Calculated properties

DFT-HSE06 run on WCu3 (No. 194) finished: conventional cell volume (Z = 2) = 102.3 Å³, volume per atom = 12.79 Å³
DFT-r2SCAN run on La2PtAuZn4 (No. 38) finished: conventional cell volume = 322.4 Å³, number of atoms in the cell = 16
MACE-MPA-0 (machine-learned potential) run on CaHgO2 (No. 194) finished: conventional cell volume (Z = 2) = 144.3 Å³, volume per atom = 18.04 Å³
DFT-r2SCAN run on Cs3Ag3As2 (No. 166) finished: conventional cell volume (hexagonal axes, Z = 3) = 801.1 Å³
DFT-r2SCAN run on Ni3Al2Si (Cmcm) finished: conventional cell volume (24 atoms) = 272.2 Å³
DFT-r2SCAN run on Sr3Pd4Si2 (No. 12) finished: conventional cell volume = 403.6 Å³, number of atoms in the cell = 18
SevenNet-l3i5 (machine-learned potential) run on Cd3Al3Sb3SO2 (Cm) finished: conventional cell volume (Z = 2) = 583.8 Å³
DFT-r2SCAN run on W7Mn (R-3m) finished: conventional cell volume (hexagonal axes, 48 atoms) = 747.4 Å³, volume per atom = 15.57 Å³
MACE-MPA-0 (machine-learned potential) run on Zr2GeSiO8 (C2) finished: conventional cell volume = 595.6 Å³, number of formula units Z = 2
r²SCAN+rVV10 run on Ni7GaAs2 (No. 139) finished: conventional cell volume = 243.9 Å³, number of formula units Z = 2
DFT-r2SCAN run on CuGaAl2O5 (C2/m) finished: conventional cell volume (36 atoms) = 361.8 Å³
DFT-r2SCAN run on KMo3Te3 (No. 176) (remark: doubtful: two programs disagree under PBEsol) finished: conventional cell volume = 383.3 Å³, number of formula units Z = 2
SevenNet-0 (machine-learned potential) run on C14 Laves phase NbFe2 (P63/mmc) finished: conventional cell volume (12 atoms) = 156.3 Å³
DFT-r2SCAN run on Pd8Cu2Te (C2/m) finished: conventional cell volume = 328.7 Å³, number of formula units Z = 2
MACE-MPA-0 (machine-learned potential) run on Mo2Nb2CN3 (No. 156) finished: conventional cell volume (8 atoms) = 85.30 Å³
MACE-MPA-0 (machine-learned potential) run on CrNi2Pd (P4/mmm) finished: conventional cell volume = 50.79 Å³, number of atoms in the cell = 4